## willemite-II Si3N4 [I-43d]
r2SCAN+rVV10 results
magnetic moment: 0.00 μB/formula unit

## UPO4Cl [No. 63]
PBEsol+SOC results
remark: doubtful: differences from other cells or methods may come from unequal k-meshes, smearings or other settings
magnetic moment: 1.63 μB per formula unit

## Fe8Co4SiGe3 [No. 215]
r2SCAN-L results
remark: another spin order may be lower
magnetic moment: 20.55 μB per formula unit

## AgFeF4 [Cmmm]
HSE03 results
total spin moment per formula unit: 0.00 μB

## NiPtSi2 [No. 11]
r²SCAN results
total spin moment per formula unit: 0.00 μB

## Sc12Ni6In [No. 204]
r²SCAN results
magnetic moment: 2.25 μB/formula unit

## FePt3 [No. 123]
PBEsol results
net magnetic moment: 0.00 μB per formula unit

## CsNiF4 [No. 55]
r²SCAN results
remark: the magnetic order is undecided
total magnetic moment per formula unit: 1.00 μB

## Hf7N [No. 148]
r²SCAN results
net moment per formula unit: 0.00 μB

## Cu4GeS4 [No. 14]
r2SCAN+rVV10 results
total spin moment per formula unit: 0.00 μB

## HoPd2Si2 [No. 139]
SCAN+rVV10 results
remark: other calculations of this phase find no net moment
magnetic moment: 3.98 μB per formula unit

## Cs2LiAuI6 [I4/mmm]
r2SCAN+rVV10 results
total spin moment: 0.00 μB/formula unit